First-principles data

Formula, Symmetry, Theory, Result
Sr3AgAu3, C2/m, r2SCAN meta-GGA, shear modulus 18.2 GPa; Young's modulus 48.3 GPa; Poisson ratio 0.33; density 8.21 g/cm³; hydrostatic bulk modulus 46.1 GPa; universal anisotropy index 0.35
Ca3Ni8Ga, R3m, r2SCAN meta-GGA, shear modulus 40.1 GPa; Young's modulus 108 GPa; Poisson ratio 0.34; density 6.43 g/cm³; hydrostatic bulk modulus 113 GPa; universal anisotropy index 0.17
NiO2, P2/m, r2SCAN meta-GGA, shear modulus 94 GPa; Young's modulus 237 GPa
Hf2TiAuN, P4/mmm, r2SCAN meta-GGA, shear modulus 100 GPa; Young's modulus 254 GPa; Poisson ratio 0.27; density 12.8 g/cm³; hydrostatic bulk modulus 186 GPa; universal anisotropy index 0.25
AgSnNb2S4, P-3m1, r2SCAN meta-GGA, shear modulus 31.9 GPa; Young's modulus 84.9 GPa; Poisson ratio 0.33; density 5.57 g/cm³; hydrostatic bulk modulus 82.8 GPa; universal anisotropy index 5.2
ScPd2AgGa2, P-3m1, r2SCAN meta-GGA, shear modulus 40.6 GPa; Young's modulus 110 GPa; Poisson ratio 0.35; density 8.55 g/cm³; hydrostatic bulk modulus 116 GPa; universal anisotropy index 1.8
ordered Hg0.5Zn0.5Te, R3m, r²SCAN+rVV10, shear modulus 17.7 GPa; Young's modulus 47.2 GPa; Poisson ratio 0.33; density 6.91 g/cm³; hydrostatic bulk modulus 46.8 GPa; universal anisotropy index 0.91
α-GdB3O6, -, r2SCAN meta-GGA, shear modulus 45.1 GPa; Young's modulus 122 GPa; Poisson ratio 0.35; density 4.84 g/cm³; hydrostatic bulk modulus 123 GPa; universal anisotropy index 13
CsY5S8, C2/m, r²SCAN+rVV10, shear modulus 23.5 GPa; Young's modulus 59.9 GPa; Poisson ratio 0.27; density 3.67 g/cm³; hydrostatic bulk modulus 40.3 GPa; universal anisotropy index 0.99
LaRhS3, Pnma, r2SCAN meta-GGA, shear modulus 46 GPa; Young's modulus 120 GPa
Zn2As2O7, C2/m, r2SCAN meta-GGA, shear modulus 23 GPa; Young's modulus 66 GPa
Sc4Co3Cd3, P4/mmm, r2SCAN meta-GGA, shear modulus 52 GPa; Young's modulus 128 GPa